Computed values

monoclinic Rb5K4Pt2C4I5 (C2/m, monoclinic), light: sun, lifetime: 1, gap: HSE06, bands: semilocal / a photovoltaic cell's simulation (drift-diffusion, with HSE06's gap and AMSET on r²SCAN's bands) / power conversion efficiency (PCE) under sunlight 16.4 % / open-circuit voltage under solar illumination 0.75 V / short-circuit current per unit incident power under solar illumination 286 mA/W / J–V curve fill factor under solar irradiation 77 %